DFT results

formula & symmetry & functional & density of states N(E) averaged over approximately EF ± 0.2 eV [states/eV per atom] \\
\hline
GaIn3As4 & P2/m & DFT-LDA & 0.401 \\